First-principles data

Crystal & Space group & Functional & Result \\
\hline
Pb$_{3}$O$_{4}$ (lead oxide) & P2$_{1}$/c, #14 & r²SCAN+rVV10 & cell volume V (14 atoms) 256.6 Å³ \\
Ga$_{2}$TeSe & R3m, #160 & DFT-LDA & volume of the unit cell (hexagonal axes) 317.9 Å³; number of formula units Z 3 \\
Sn4Se3S & Pm & r²SCAN+rVV10 & volume of the unit cell (8 atoms) 212.5 Å³ \\
intermetallic Mg$_{4}$In$_{3}$Ga & P4/mmm, #123 & r²SCAN+rVV10 & volume of the unit cell 171.5 Å³; number of atoms in the cell 8 \\
Cs$_{4}$MgAs$_{2}$ (cesium magnesium arsenide) & R-3m, #166 & DFT (PBEsol) & unit-cell volume (hexagonal axes) 983.4 Å³; number of atoms in the cell 21 \\
C$_{6}$H$_{9}$Br$_{2}$IN$_{2}$ & P-1, #2 & r²SCAN+rVV10 & conventional cell volume 506.8 Å³; number of atoms in the cell 40; volume per atom 12.67 Å³ \\
ThO(CN2) & P21/m & r2SCAN meta-GGA & cell volume V (10 atoms) 143.9 Å³ \\
cubic Laves phase CaNi$_{2}$ & - & DFT (PBE) & cell volume (Z = 8) 373.5 Å³ \\
Pt2Ag & Cmcm & EAM (force field) & conventional cell volume (Z = 4) 181.4 Å³; volume per atom 15.11 Å³ \\
Nb$_{2}$AlC (niobium aluminum carbide) & R-3m, #166 & HSE06 hybrid DFT & unit-cell volume (hexagonal axes, Z = 3) 175.8 Å³ \\
Sr2LaRuO6 & R-3, rhombohedral & MACE-MPA-0 (machine-learned potential) & cell volume (hexagonal axes, 30 atoms) 453.6 Å³; volume per atom 15.12 Å³ \\
intermetallic Sc$_{3}$Rh$_{2}$Ag & P4/mmm, #123 & r²SCAN+D3(BJ)-ATM & unit cell volume (Z = 1) 105.1 Å³; volume per atom 17.52 Å³ \\
Li$_{2}$ZrMoO$_{6}$ (lithium zirconium molybdenum oxide) & R3, #146 & PET-OMat-S (machine-learned potential) & unit cell volume (hexagonal axes, 30 atoms) 329.9 Å³ \\
Hg$_{2}$TeO$_{3}$ & Pma2, #28 & r²SCAN+D3(BJ) & unit cell volume (12 atoms) 235.6 Å³ \\
AlBN2 & P3m1 & PET-OMAD-S (machine-learned potential) & unit cell volume (4 atoms) 32.88 Å³ \\
intermetallic VRuCu$_{2}$ & P4/mmm, #123 & HSE06 hybrid DFT & unit cell volume 49.62 Å³; number of formula units Z 1 \\
LaCuSe$_{2}$ (lanthanum copper selenide) & P3m1, #156 & r2SCAN meta-GGA & volume of the conventional unit cell 102.4 Å³; number of formula units Z 1 \\
RbFeS$_{2}$ (rubidium iron sulfide) & C2/c, #15 & DFT (PBEsol) & cell volume (16 atoms) 384.6 Å³; volume per atom 24.04 Å³ \\
CaMgSe$_{2}$ (calcium magnesium selenide) & R-3m, #166 & r2SCAN meta-GGA & volume of the unit cell (hexagonal axes) 278.6 Å³; number of formula units Z 3; volume per atom 23.21 Å³ \\
Y$_{9}$Sn$_{4}$Se$_{10}$ (yttrium tin selenide) & C2/m, #12 & r2SCAN meta-GGA & unit cell volume 1204 Å³; number of formula units Z 2 \\
intermetallic TiRu$_{2}$Al$_{2}$ & I4/mmm, #139 & r2SCAN meta-GGA & unit cell volume (Z = 2) 140.0 Å³; volume per atom 14.00 Å³ \\
intermetallic Ti$_{2}$TaCu$_{6}$Pt$_{3}$ & Pmm2, #25 & DFT-LDA & conventional cell volume 159.1 Å³; number of formula units Z 1 \\
In$_{3}$As$_{2}$ (indium arsenide) & R-3m, #166 & DFT (PBEsol) & unit cell volume (hexagonal axes, 15 atoms) 356.5 Å³; volume per atom 23.77 Å³ \\
cubic perovskite BiGaO$_{3}$ & - & SevenNet-l3i5 (machine-learned potential) & unit cell volume 59.08 Å³; number of formula units Z 1 \\